First-principles data

tetragonal CsRb2TcO4 (#121) | DFT-PBEsol | lowest optical-branch frequency at the BZ center (negative for an imaginary mode) 44.57 cm-1
hexagonal ScTiB4 (#191) | PET-MAD-S 1.6 (machine-learned potential) | lowest optical-branch frequency at the BZ center (negative for an imaginary mode) 281.5 cm-1
orthorhombic ZrCoZn (#63), -0.8% uniaxial deformation along [001] | MACE-MPA-0 (machine-learned potential) | lowest optical-branch frequency at the BZ center (negative for an imaginary mode) 116.2 cm-1
orthorhombic InS (#58), (001) in-plane biaxial strain of +0.5% | DFT-PBEsol | lowest optical-branch frequency at the BZ center (negative for an imaginary mode) 41.03 cm-1 | orientationally averaged electronic relative permittivity εr,∞ 10.46 | long-wavelength refractive index n∞ averaged over polarisation directions 3.235
monoclinic GaAlO3 (#11), in the ScAlO3 lattice | DFT-PBEsol | lowest optical-branch frequency at the BZ center (negative for an imaginary mode) 103.0 cm-1
Pd2PtAl (P4/mmm) | hybrid DFT (HSE06) | lowest optical-branch frequency at the BZ center (negative for an imaginary mode) 100.4 cm-1
LuNa2GaS4 (I-4) | DFT-PBEsol | lowest optical-branch frequency at the BZ center (negative for an imaginary mode) 81.52 cm-1 | orientationally averaged electronic relative permittivity εr,∞ 4.272 | long-wavelength refractive index n∞ averaged over polarisation directions 2.067 | optical birefringence (extraordinary minus ordinary) 0.000
trigonal SrMg2PAs (#156) | PET-OMat-S (machine-learned potential) | lowest optical-branch frequency at the BZ center (negative for an imaginary mode) 108.7 cm-1 | orientation-averaged phonon thermal conductivity at 300 K 4.941 W/(m·K) | κph(300 K) perpendicular to the c axis 5.367 W/(m·K) | κph ∥ c at 300 K 4.090 W/(m·K) | mean κ_lat of the monoisotopic crystal at T = 300 K 4.996 W/(m·K)